Task: estimate the r2SCAN result for Ba8CuSi16 (space group Pm).
Answer: volume 28.8 Å³/atom

Task: estimate the r2SCAN+rVV10 result for HgI2Br8 (space group C2/m).
Answer: volume 35.4 Å³/atom

Task: estimate the r2SCAN result for hexagonal chromium monosulfide (CrS) (space group P6_3/mmc).
Answer: volume 16.0 Å³/atom

Task: estimate the r2SCAN result for orthorhombic Pm2LaSi4 (space group Immm).
Answer: volume 22.7 Å³/atom

Q: What does r2SCAN give for cubic Ag7Sb (space group Fm-3m)?
A: The volume is 18.3 Å³/atom.

Task: estimate the r2SCAN+rVV10 result for monoclinic BiAgPd3 (space group P2_1/m).
Answer: volume 17.0 Å³/atom

Task: estimate the PET-MAD-S 1.6 (machine-learned potential) result for rhombohedral ZrMgN2 (space group R-3m).
Answer: volume 11.5 Å³/atom

Q: What does HSE06 give for MnCo2Ge (space group Fm-3m) (at 2.5 GPa)?
A: The volume is 11.5 Å³/atom.